DFT results

Calculations on LaBiS3 (P21/m) with r²SCAN+rVV10 and r²SCAN yield a mean LO phonon frequency ω_LO of 31 meV. Calculations on Sr5Ga2As (I4/mcm) with r2SCAN meta-GGA yield a Ga 4s PDOS per atom integrated over occupied states of 1.5, an occupied Ga 4s band center relative to the Fermi level of -5.82 eV, a Ga 4p PDOS per atom integrated over occupied states of 3.2, an occupied Ga 4p band center relative to the Fermi level of -1.19 eV, an As 4s PDOS per atom integrated over occupied states of 1.8 and an occupied As 4s band center relative to the Fermi level of -10.28 eV. With r²SCAN+rVV10, we obtain for PbS(100)/SrTiO3(100) an interfacial work of separation of 0.625 J m⁻², a smallest cross-interface atomic separation of 2.62 Å and an interfacial dipole energy of -0.0591 eV. Calculations on Fe8Be8AlSi7 (I4mm) with r2SCAN meta-GGA yield a computed band-gap energy of 0.0 eV.